DFT results

DFT (r2SCAN) gives rhombohedral molybdenum indium carbide (Mo₂InC) [R3m] an electronic density of states near the Fermi level (within about 0.2 eV) of 0.549 states/eV per atom and a Fermi velocity averaged over the Fermi surface of 4.637 10⁵ m/s.
DFT (PBEsol) gives tetragonal ZrTi₂Fe₃ intermetallic [P4/mmm] an electronic density of states near the Fermi level (within about 0.2 eV) of 0.430 states/eV per atom, an isotropic shear modulus μ (Hill approximation) of 80.42 GPa, a polycrystalline Young's modulus (Hill) of 212.1 GPa, an elastic stiffness constant C11 of 357.5 GPa, an elastic stiffness constant C12 of 98.57 GPa and an elastic stiffness constant C13 of 121.4 GPa.
OFR2 gives ZrTa3Ga2 [Fmm2] an electronic density of states near the Fermi level (within about 0.2 eV) of 0.506 states/eV per atom.
rVV10 gives Ga2Se2Te [R-3m] (-0.5% biaxial strain in the (0001) plane) an electronic density of states near the Fermi level (within about 0.2 eV) of 0.318 states/eV per atom, an elastic strain energy of 0.400 meV atom⁻¹ and an avg. in-plane stress (+ = tension) of -0.559 GPa.
hybrid DFT (HSE06) predicts that Ru3Ga2B2 [Cmmm] has an electronic density of states near the Fermi level (within about 0.2 eV) of 0.249 states/eV per atom.
hybrid DFT (HSE06) gives cubic VW intermetallic [Fd-3m] an electronic density of states near the Fermi level (within about 0.2 eV) of 0.772 states/eV per atom and a Fermi velocity averaged over the Fermi surface of 5.966 10⁵ m/s.
optB88-vdW predicts that antiperovskite Sc₃InN [Pm-3m] (-1.2% axial strain in the [110] direction) has an electronic density of states near the Fermi level (within about 0.2 eV) of 0.482 states/eV per atom, an elastic strain energy of 1.686 meV atom⁻¹ and a uniaxial stress (tension positive) of -2.478 GPa.
DFT-LDA predicts that Sc2ZrCo3 [P4/mmm] (remark: doubtful) has an electronic density of states near the Fermi level (within about 0.2 eV) of 0.800 states/eV per atom, an isotropic shear modulus μ (Hill approximation) of 48.73 GPa, a polycrystalline Young's modulus (Hill) of 132.0 GPa, an elastic stiffness constant C11 of 215.1 GPa, an elastic stiffness constant C12 of 116.1 GPa and an elastic stiffness constant C13 of 122.8 GPa.
rVV10 predicts that a freestanding sheet of tantalum diselenide (TaSe₂) (2L, parallel, top-layer Se over bottom-layer Ta) has an electronic density of states near the Fermi level (within about 0.2 eV) of 0.609 states/eV per atom and a bilayer binding energy of 0.434 J m⁻².
DFT (PBEsol) gives the (100) face of monoclinic Sc₂Cr₂CSi₂ [C2/m] (t_film = 8.5 Å) an electronic density of states near the Fermi level (within about 0.2 eV) of 0.726 states/eV per atom, a spin polarization near the Fermi level of 20.94 % and a maximum site-projected spin moment of 2.098 μ_B.
DFT (r2SCAN) predicts that cubic CaAg₂La intermetallic [Fm-3m] (cell parameters taken from CaMg₂La) has an electronic density of states near the Fermi level (within about 0.2 eV) of 0.925 states/eV per atom, a Fermi velocity averaged over the Fermi surface of 3.993 10⁵ m/s, a direction-averaged Drude plasma frequency of 4.055 eV and a ρ × λ (directional average) of 14.14 10⁻¹⁶ Ω m².
r2SCAN+rVV10 predicts that tetragonal PdIn₅ intermetallic [P4/mmm] has an electronic density of states near the Fermi level (within about 0.2 eV) of 0.352 states/eV per atom.
hybrid DFT (HSE06) predicts that a (100)-oriented slab of zirconium cobalt phosphide (ZrCo₂P₂) (≈7-Å-thick layer with the outermost Co substituted by Mn, indices in the ordered crystal's lattice basis) has an electronic density of states near the Fermi level (within about 0.2 eV) of 0.302 states/eV per atom, a spin polarization near the Fermi level of -17.56 % and a maximum site-projected spin moment of 3.550 μ_B.
DFT (r2SCAN) predicts that Mo2S3 [P21/m] (+1.5% biaxial strain in the (001) plane) (remark: doubtful: the average over energy may be far from the value at the Fermi level itself, and can even change the other way) has an electronic density of states near the Fermi level (within about 0.2 eV) of 0.411 states/eV per atom.
r2SCAN+rVV10 gives trigonal TaTi₂S₂Se₄ [P3m1] an electronic density of states near the Fermi level (within about 0.2 eV) of 0.328 states/eV per atom.
optPBE-vdW gives monoclinic NbZr₂Te₃SSe₂ [Cm] an electronic density of states near the Fermi level (within about 0.2 eV) of 0.475 states/eV per atom.
TASK predicts that triclinic ordered LiSn₀.₅Ge₀.₅As [P1] has an electronic density of states near the Fermi level (within about 0.2 eV) of 0.195 states/eV per atom.
r2SCAN-L predicts that tetragonal TaW₄Cr₄ intermetallic [I4/mmm] (external pressure of 12 GPa) has an electronic density of states near the Fermi level (within about 0.2 eV) of 0.532 states/eV per atom.
r2SCAN+rVV10 predicts that rhombohedral Sn₃S₂SeTe₃ [R3] has an electronic density of states near the Fermi level (within about 0.2 eV) of 0.197 states/eV per atom, an isotropic shear modulus μ (Hill approximation) of 13.40 GPa, a polycrystalline Young's modulus (Hill) of 34.90 GPa, an elastic stiffness constant C11 of 77.34 GPa, an elastic stiffness constant C12 of 33.12 GPa and an elastic stiffness constant C13 of 15.84 GPa.
hybrid DFT (HSE06) gives Ti4TaV3Mn2 [Amm2] an electronic density of states near the Fermi level (within about 0.2 eV) of 0.652 states/eV per atom.
vdW-DF2 predicts that Ba2Au [P-3m1] (+1.5% shear strain between [11-20] and [0001]) has an electronic density of states near the Fermi level (within about 0.2 eV) of 0.893 states/eV per atom, a Fermi velocity averaged over the Fermi surface of 4.050 10⁵ m/s, an elastic strain energy of 0.184 meV atom⁻¹ and a tangential stress of 0.072 GPa.
hybrid DFT (HSE06) gives orthorhombic TaPd₅ intermetallic [Cmmm] an electronic density of states near the Fermi level (within about 0.2 eV) of 0.356 states/eV per atom.
DFT (r2SCAN) gives rhombohedral LaNiCu₂ intermetallic [R-3m] an electronic density of states near the Fermi level (within about 0.2 eV) of 0.815 states/eV per atom, a Fermi velocity averaged over the Fermi surface of 2.990 10⁵ m/s, a direction-averaged Drude plasma frequency of 4.065 eV, a bare in-plane plasma frequency ωp,ab of 4.482 eV, a Drude plasma energy ħω_p along the c axis of 3.065 eV and a ρ × λ (directional average) of 11.24 10⁻¹⁶ Ω m².
mTASK gives the (010) face of orthorhombic yttrium iridium boride (YIr₂B₂) [Fddd] (t_film = 9.2 Å) an electronic density of states near the Fermi level (within about 0.2 eV) of 0.320 states/eV per atom.